First-principles data

crystal; symmetry; system; method; Seebeck coefficient with 10²⁰ holes per cm³ at 600 K from the bands alone [μV/K]; conductivity mass with 10²⁰ holes per cm³ at 600 K [mₑ]; complexity factor with 10²⁰ holes per cm³ at 600 K; peak power factor with holes at 600 K for 10 fs [μW/(cm K²)]; peak power factor with holes at 600 K for 10 fs along the best axis [μW/(cm K²)]; ratio of the best axis's peak power factor with holes at 600 K to the worst axis's at that doping
Te₂TlY; R-3m; temperature: 600, bands: hse06, doping: 20; Boltzmann transport at a constant relaxation time (r2SCAN's bands fitted to HSE06's, with spin-orbit coupling); 63; 0.28; 0.7; 4.7; 5.7; 1.4